Simulation summary

monoclinic Li₂AgRuCl₈ in P2/m | DFT (r2SCAN) | distance to the next valence band of its spin 0.34 eV
dehydroxylated pyrophyllite (Al₂Si₄O₁₁) | r2SCAN+rVV10 | vibrational free energy (50 K) 102 meV/atom | vibrational free energy (100 K) 101 meV/atom | vibrational free energy (200 K) 96 meV/atom | vibrational free energy (298 K) 85 meV/atom | vibrational free energy (600 K) 23 meV/atom | vibrational free energy (1000 K) -110 meV/atom
Rb5I3Br2 in C2/m | hybrid DFT (HSE06) | calculated least direct gap 4.88 eV | calculated band gap with spin-orbit coupling 4.56 eV | calculated least direct gap with spin-orbit coupling 4.56 eV
orthorhombic CuScSnS₃ in Cmcm | r2SCAN shifted to the HSE06 gap | refractive index at long wavelengths 3.17 | electronic permittivity 10.1 | refractive index at 589 nm 3.66 | birefringence at long wavelengths 0.083 | birefringence at 589 nm 0.102 | onset of direct absorption at 1 per μm 2.34 eV
trigonal Na₃Li₃ZnNi₂O₆ in P31m | DFT (LDA) | net magnetic moment 0.27 μB per atom
hexagonal ZrAuZn in P6₃/mmc | DFT (r2SCAN) | colour CIELAB (L*) 82 | colour CIELAB (a*) 1 | colour CIELAB (b*) 4 | colour CIELAB (C*) 4
tetragonal MgIr₂Sn in P4/mmm | DFT (r2SCAN) | resistivity times mean free path along worst axis 22.4 ×10⁻¹⁶ Ω m²
monoclinic ordered ZrSe₀.₅S₁.₅ in C2/m, interstitial H, in the growth that favours it most | r2SCAN+rVV10 with HSE06 band edges (remark: further charges may be stable) | formation energy with Fermi level at valence band top (charge +1) 0.08 eV | formation energy with Fermi level at valence band top (charge -1) 2.60 eV
SrPdAgGe2 in I-4m2 | DFT (r2SCAN) | quadrupole coupling size (Pd) 36.2 MHz | highest NQR line (Pd) 10.9 MHz | field gradient Vzz (Ag) 2.62 ×10²¹ V/m² | field gradient's asymmetry (Ag) 0.00 | field gradient Vzz (Ge) 5.40 ×10²¹ V/m² | field gradient's asymmetry (Ge) 0.04
monoclinic Ca₂ZnBiAs in P2₁/m, at 300 K | r2SCAN+rVV10 | median speed (heat carriers along the best direction) 1.6 km/s | median lifetime (heat carriers along the best direction) 12 ps
KNa4Ag3F12 in Im-3 | DFT (r2SCAN) | field gradient's asymmetry (Ag) 0.33 | field gradient Vzz (F) 13.8 ×10²¹ V/m² | field gradient's asymmetry (F) 0.05
amorphous Ga0.8Zr0.2O1.6 on GaN | r2SCAN with hybrid band edges (remark: a learned potential made the glass; this method failed a lab check: barrier for electrons) | electron barrier 0.694 eV
BaPtBiSb in Cmcm | r2SCAN+rVV10 | absorption of a small sphere in water (400 to 700 nm) 18 μm²/μm³ | absorption of a small sphere in water (700 to 1350 nm) 7.5 μm²/μm³
trigonal La₆IrTe₂ in P31m, substitutional Cl on the Te site, 1 in 6 | DFT (PBEsol) | substitution energy 0.48 eV
cubic KCl (100)/tetragonal SnO (001) | r2SCAN+rVV10 | work of separation 0.17 J/m² | shortest distance across 3.76 Å | interface dipole -0.27 eV
ordered Hf₀.₅Zr₀.₅O₂ in Pc, pair made of substitutional Ga on the Hf site and substitutional La on the Hf site, an ordered alloy | hybrid DFT (HSE06) (remark: the host may rearrange around Ga_Hf–La_Hf(0)) | transition level above valence band (0/-2) 1.57 eV | transition level below conduction band (0/-2) 4.01 eV
triclinic C₂₂H₁₀Cl₄N₂ in P1̄, at 1.5 GPa | HSE06+D3 | longest distance from C to its first shell of neighbours 1.431 Å | change in volume -10.49 %
monoclinic PtSnF₆ in C2/m | r2SCAN+rVV10 | vibrational free energy (50 K) 53 meV/atom | vibrational free energy (100 K) 50 meV/atom | vibrational free energy (200 K) 35 meV/atom | vibrational free energy (298 K) 12 meV/atom | vibrational free energy (600 K) -98 meV/atom | vibrational free energy (1000 K) -300 meV/atom
Ti on Ga2AsSb(001) | DFT (r2SCAN) | interface energy -0.77 J/m²
tetragonal PdGa₅ in I4/mcm | BEEF-vdW (remark: doubtful) | density of states within about 0.4 eV of the Fermi level 0.258 states/eV per atom
bcc Mo (110)/hexagonal NiAs (101̄0) | r2SCAN+rVV10 | work of separation 3.28 J/m² | shortest distance across 2.49 Å | contact potential -0.270 eV
tetragonal Ti₂Fe₂IrPdAl₂ in P4̄m2 | DFT (r2SCAN) | volume 13.5 Å³ per atom
CsPmCdSe3 in Cmcm | r2SCAN+rVV10 | field gradient Vzz (Cs) 4.05 ×10²¹ V/m² | field gradient's asymmetry (Cs) 0.20 | quadrupole coupling size (Cs) 0.336 MHz | highest NQR line (Cs) 0.072 MHz | field gradient Vzz (Cd) -7.26 ×10²¹ V/m² | field gradient's asymmetry (Cd) 0.06
trigonal Al₂Hf₃N₅ in P3m1 | DFT (r2SCAN) | formation energy -1.56 eV per atom
tetragonal Au₅InTe in P4/mmm | DFT (r2SCAN) | interband ε2 (3 eV) 7.8 | interband ε2 (5 eV) 5.6
L12 TiAl3 in Pm-3m, +1% biaxial strain in the (001) plane | HSE03 | density of states within about 0.2 eV of the Fermi level 0.527 states/eV per atom | mean Fermi velocity 5.543 10⁵ m/s | energy relative to the unstrained cell 1.893 meV/atom | mean in-plane stress, positive in tension 2.099 GPa
Ca3Pd2P3 in Cmcm | DFT (r2SCAN) | states at the Fermi level 0.30 per eV per atom
monoclinic Zr₂AsSe₆ in C2/m | r2SCAN+rVV10 (remark: metallic, and in good metals electrons carry most of the heat) | bulk over shear modulus 2.57 | longitudinal sound speed 3.04 km/s | transverse sound speed 1.54 km/s | mean sound speed 1.73 km/s | Debye temperature 175 K | minimum lattice thermal conductivity 0.39 W/(m K)
trigonal CaPdSeO₆ in P312, holes | HSE06 with spin–orbit coupling | Seebeck coefficient at 900 K (doping 1e+18 per cm³) 836 μV/K | Seebeck coefficient at 900 K (doping 1e+19 per cm³) 638 μV/K | Seebeck coefficient at 900 K (doping 1e+20 per cm³) 440 μV/K | Seebeck coefficient at 900 K (doping 1e+21 per cm³) 247 μV/K
orthorhombic Zr₃RhCu₂ in Cmmm | DFT (r2SCAN) | mean Bader charge (Zr) 1.38 e | mean Bader charge (Rh) -1.84 e | mean Bader charge (Cu) -1.15 e
SrMgV(PO4)2 in P-1 | r2SCAN+U | electrons per atom (filled shells, V 3d) 3.5 | band centre from the valence band top (filled shells, V 3d) -0.88 eV | electrons per atom (filled shells, P 3p) 1.0 | band centre from the valence band top (filled shells, P 3p) -7.87 eV | electrons per atom (filled shells, O 2p) 5.1 | band centre from the valence band top (filled shells, O 2p) -5.60 eV
glassy Y–O (40 at.% Y and 60 at.% O), substitutional Hf on the Y site, mean over sites | DFT (r2SCAN) (remark: the same calculation in HSE06 failed its lab check; a learned potential made the glass) | transition level above valence band (+1/0) 3.78 eV | transition level above valence band (0/-1) 3.90 eV | transition level above valence band (+1/-1) 3.84 eV